DFT results

* Rb2Hg2SnI4 (space group I4/mmm): r2SCAN+rVV10 4p-projected electron count per Rb site in the occupied bands 6.0, barycentre of the filled part of the Rb 4p band referenced to the Fermi energy -11.85 eV, 5d-projected electron count per Hg site in the occupied bands 10, barycentre of the filled part of the Hg 5d band referenced to the Fermi energy -6.72 eV, 5s-projected electron count per Sn site in the occupied bands 1.9, barycentre of the filled part of the Sn 5s band referenced to the Fermi energy -6.50 eV
* CaLa2InO (space group No. 123): r2SCAN+rVV10 5d-projected electron count per La site in the occupied bands 2.1, barycentre of the filled part of the La 5d band referenced to the Fermi energy -2.04 eV, 4f-projected electron count per La site in the occupied bands 0.1, barycentre of the filled part of the La 4f band referenced to the Fermi energy -2.63 eV, 5s-projected electron count per In site in the occupied bands 1.2, barycentre of the filled part of the In 5s band referenced to the Fermi energy -5.45 eV
* NaAcOSe (space group No. 129): r²SCAN 6d-projected electron count per Ac site in the occupied bands 1.2, Ac 6d-band center vs. VBM (occupied states) -2.16 eV, 5f-projected electron count per Ac site in the occupied bands 0.4, Ac 5f-band center vs. VBM (occupied states) -1.66 eV, 2p-projected electron count per O site in the occupied bands 4.6, O 2p-band center vs. VBM (occupied states) -1.96 eV
* Y6SnSe3S2 (space group No. 12): r²SCAN 4d-projected electron count per Y site in the occupied bands 2.1, 5s-projected electron count per Sn site in the occupied bands 1.3, barycentre of the filled part of the Sn 5s band referenced to the Fermi energy -7.75 eV, 5p-projected electron count per Sn site in the occupied bands 3.2, barycentre of the filled part of the Sn 5p band referenced to the Fermi energy -2.01 eV, 4p-projected electron count per Se site in the occupied bands 4.7
* Ba3SrCl4F4 (space group No. 99): r²SCAN 5p-projected electron count per Ba site in the occupied bands 6.0, Ba 5p-band center vs. VBM (occupied states) -9.69 eV, 3p-projected electron count per Cl site in the occupied bands 5.8, Cl 3p-band center vs. VBM (occupied states) -0.70 eV, 2p-projected electron count per F site in the occupied bands 5.8, F 2p-band center vs. VBM (occupied states) -2.23 eV
* La5Ga4SnSb10 (space group No. 1): r2SCAN+rVV10 5p-projected electron count per Sb site in the occupied bands 3.4, barycentre of the filled part of the Sb 5p band referenced to the Fermi energy -2.46 eV
* Mo2AsS2 (space group No. 11): r²SCAN 4d-projected electron count per Mo site in the occupied bands 5.2, barycentre of the filled part of the Mo 4d band referenced to the Fermi energy -3.30 eV, 4s-projected electron count per As site in the occupied bands 1.6, barycentre of the filled part of the As 4s band referenced to the Fermi energy -11.26 eV, 4p-projected electron count per As site in the occupied bands 3.5, barycentre of the filled part of the As 4p band referenced to the Fermi energy -3.35 eV
* V8Ga2C3N3 (space group No. 164): r²SCAN 2p-projected electron count per C site in the occupied bands 3.3, barycentre of the filled part of the C 2p band referenced to the Fermi energy -4.66 eV, 2p-projected electron count per N site in the occupied bands 4.2, barycentre of the filled part of the N 2p band referenced to the Fermi energy -5.80 eV
* Y2Ta4Zn3N3 (space group C2/c): r²SCAN 4d-projected electron count per Y site in the occupied bands 2.2, barycentre of the filled part of the Y 4d band referenced to the Fermi energy -2.86 eV, 5d-projected electron count per Ta site in the occupied bands 3.8, barycentre of the filled part of the Ta 5d band referenced to the Fermi energy -3.18 eV, 3d-projected electron count per Zn site in the occupied bands 9.9, barycentre of the filled part of the Zn 3d band referenced to the Fermi energy -7.36 eV
* Ca3Cu3Ga (space group No. 12): r²SCAN 3d-projected electron count per Cu site in the occupied bands 9.8, barycentre of the filled part of the Cu 3d band referenced to the Fermi energy -3.04 eV, 4s-projected electron count per Ga site in the occupied bands 1.6, barycentre of the filled part of the Ga 4s band referenced to the Fermi energy -6.10 eV, 4p-projected electron count per Ga site in the occupied bands 3.0, barycentre of the filled part of the Ga 4p band referenced to the Fermi energy -2.23 eV
* Sr3AlP3 (space group No. 62): r2SCAN+rVV10 3p-projected electron count per Al site in the occupied bands 1.9, 3p-projected electron count per P site in the occupied bands 4.6, P 3p-band center vs. VBM (occupied states) -1.52 eV
* LaNi6Cu6 (space group No. 71): r²SCAN 5d-projected electron count per La site in the occupied bands 2.5, barycentre of the filled part of the La 5d band referenced to the Fermi energy -3.11 eV, 4f-projected electron count per La site in the occupied bands 0.2, barycentre of the filled part of the La 4f band referenced to the Fermi energy -2.09 eV, 3d-projected electron count per Ni site in the occupied bands 8.9, barycentre of the filled part of the Ni 3d band referenced to the Fermi energy -1.68 eV
* Na2Li3TlI6 (space group C2/m): r2SCAN+rVV10 6s-projected electron count per Tl site in the occupied bands 2.0, Tl 6s-band center vs. VBM (occupied states) -4.07 eV, 6p-projected electron count per Tl site in the occupied bands 1.1, 5p-projected electron count per I site in the occupied bands 5.6, I 5p-band center vs. VBM (occupied states) -1.93 eV
* Zr5Pb3O (space group No. 193): r²SCAN 2p-projected electron count per O site in the occupied bands 4.9, barycentre of the filled part of the O 2p band referenced to the Fermi energy -6.41 eV
* La2Ag6Al3 (space group P-62m): r²SCAN 3p-projected electron count per Al site in the occupied bands 2.4, barycentre of the filled part of the Al 3p band referenced to the Fermi energy -2.26 eV
* Mg3PtAg (space group No. 63): r²SCAN 5d-projected electron count per Pt site in the occupied bands 9.5, barycentre of the filled part of the Pt 5d band referenced to the Fermi energy -3.21 eV, 4d-projected electron count per Ag site in the occupied bands 9.9, barycentre of the filled part of the Ag 4d band referenced to the Fermi energy -5.58 eV
* La6Ge2Sb3Te (space group C2/m): r2SCAN+rVV10 5d-projected electron count per La site in the occupied bands 2.0, 4f-projected electron count per La site in the occupied bands 0.1, barycentre of the filled part of the La 4f band referenced to the Fermi energy -1.00 eV, 4s-projected electron count per Ge site in the occupied bands 1.5, barycentre of the filled part of the Ge 4s band referenced to the Fermi energy -6.98 eV, 4p-projected electron count per Ge site in the occupied bands 3.1
* Nb2GaC (space group No. 166): r²SCAN 2p-projected electron count per C site in the occupied bands 3.1, barycentre of the filled part of the C 2p band referenced to the Fermi energy -4.89 eV
* LaTiVO6 (space group No. 143): r²SCAN 3d-projected electron count per V site in the occupied bands 2.8, V 3d-band center vs. VBM (occupied states) -3.40 eV, 2p-projected electron count per O site in the occupied bands 4.8, O 2p-band center vs. VBM (occupied states) -1.97 eV
* LiSrFeF6 (space group No. 14): r2SCAN+U 3d-projected electron count per Fe site in the occupied bands 5.5, Fe 3d-band center vs. VBM (occupied states) -4.92 eV, 2p-projected electron count per F site in the occupied bands 5.7, F 2p-band center vs. VBM (occupied states) -2.01 eV
* BaGd2ZnO5 (space group No. 62): r²SCAN 5p-projected electron count per Ba site in the occupied bands 5.9, Ba 5p-band center vs. VBM (occupied states) -11.50 eV, 5d-projected electron count per Gd site in the occupied bands 1.3, Gd 5d-band center vs. VBM (occupied states) -2.78 eV, 4f-projected electron count per Gd site in the occupied bands 7.1, Gd 4f-band center vs. VBM (occupied states) -2.56 eV
* VIrGe (space group F-43m): r²SCAN 4p-projected electron count per Ge site in the occupied bands 3.1, Ge 4p-band center vs. VBM (occupied states) -3.34 eV
* C13H14FeO5 (space group No. 2): r2SCAN+rVV10 2p-projected electron count per O site in the occupied bands 4.4, O 2p-band center vs. VBM (occupied states) -5.35 eV
* C10H8N2O (space group No. 2): r2SCAN+rVV10 2p-projected electron count per N site in the occupied bands 3.5, N 2p-band center vs. VBM (occupied states) -3.43 eV